DFT results

| Crystal | Space group | Functional | Remark | Result |
|---|---|---|---|---|
| Hf6Fe7Ga16 | I4/mmm | GGA-PBE | - | unit cell volume 889.7 Å³; number of atoms in the cell 58; volume per atom 15.34 Å³ |
| Bi6Hf9Te16 | P-3 | r2SCAN+rVV10 | - | unit cell volume 1000 Å³; number of formula units Z 1 |
| LuRu2GaC | Cmcm | GGA-PBEsol | - | unit cell volume (20 atoms) 290.1 Å³ |
| Mn2CrV3(PO4)6 | P1 | r2SCAN+U | - | cell volume V (Z = 1) 436.3 Å³ |
| ZrTlAl2 | P4/mmm | vdW-DF2 | - | volume of the conventional unit cell (Z = 1) 85.29 Å³ |
| FeRuGa6 | Pmn21 | GGA-PBEsol | - | cell volume V 262.0 Å³; number of formula units Z 2 |
| AgTeI | P41 | r2SCAN+rVV10 | - | unit cell volume (Z = 4) 403.7 Å³ |
| Si8C7Ge | Pm | GGA-PBEsol | - | volume of the unit cell 182.1 Å³; number of formula units Z 1 |
| zinc-blende AlSb | - | SevenNet-l3i5+D3(BJ) (machine-learned potential) | - | unit cell volume 233.7 Å³; number of atoms in the cell 8; volume per atom 29.21 Å³ |
| Na6MgTi3Si2O8(PO4)4 | P1 | r²SCAN | - | cell volume 480.8 Å³; number of formula units Z 1 |
| BaCN2 | P63/mmc | GGA-PBEsol | - | unit-cell volume (8 atoms) 154.9 Å³ |
| RuMo5N6 | P-3m1 | PET-OMat-S (machine-learned potential) | - | unit cell volume (12 atoms) 120.1 Å³ |
| Mn4NiO5 | Amm2 | PBE+U | - | conventional cell volume (Z = 4) 517.2 Å³ |
| hcp Cd | - | r²SCAN | - | cell volume V 43.44 Å³; number of atoms in the cell 2 |
| Sr5Cr3O12F | P6_3 | r2SCAN+U | - | cell volume 638.0 Å³; number of formula units Z 2 |
| SrPdTe | P-6m2 | rev-vdW-DF2 | - | cell volume (Z = 1) 81.55 Å³; volume per atom 27.18 Å³ |
| C7F5N | Pc | HSE06+D3 | - | volume of the conventional unit cell (Z = 2) 345.0 Å³ |
| L12 Pt3In | Pm-3m | OFR2 | - | unit-cell volume 63.97 Å³; number of formula units Z 1 |
| Mg3Pd4Hg2 | P-3m1 | GGA-PBEsol | - | unit cell volume (9 atoms) 149.9 Å³; volume per atom 16.66 Å³ |
| Pt6AuSb | Fm-3m | r2SCAN+rVV10 | - | cell volume (32 atoms) 511.0 Å³ |
| CrCl2 | Pnn2 | SevenNet-l3i5 (machine-learned potential) | doubtful: it relaxed to a cell whose proportions differ from the given one's by over 8% | unit cell volume (Z = 2) 147.2 Å³ |
| La4Pt9Ga24 | C2/m | r²SCAN | - | volume of the conventional unit cell 1314 Å³; number of formula units Z 2; volume per atom 17.76 Å³ |
| Ag8MgZn15B8O32 | I-4 | r2SCANh | - | unit cell volume 1321 Å³; number of formula units Z 2 |
| Pb2GaNbO6 | P4/mmm | r²SCAN | - | unit cell volume (10 atoms) 126.5 Å³; volume per atom 12.65 Å³ |
| Ta3Ge2 | P4/mbm | r²SCAN | - | unit cell volume (Z = 2) 164.7 Å³; volume per atom 16.47 Å³ |
| corundum-type In2O3 | R-3c | GGA-PBEsol | - | unit cell volume (hexagonal axes) 383.5 Å³; number of atoms in the cell 30 |
| TiPt5Au3 | Imm2 | HSE | - | unit cell volume (18 atoms) 284.5 Å³ |
| double perovskite Ba2ErSbO6 | - | r²SCAN | - | volume of the conventional unit cell (40 atoms) 595.7 Å³ |
| PbSn3Se4 | Cmmm | LDA | - | unit cell volume (Z = 2) 414.6 Å³ |
| In5N2Sb3 | Imm2 | r²SCAN | - | conventional cell volume (Z = 2) 472.0 Å³ |
| A15 Nb3Sn | - | GGA-PBEsol | - | unit cell volume 145.2 Å³; number of formula units Z 2 |
| Ga2PSb | Cm | GGA-PBEsol | - | unit cell volume (16 atoms) 387.0 Å³ |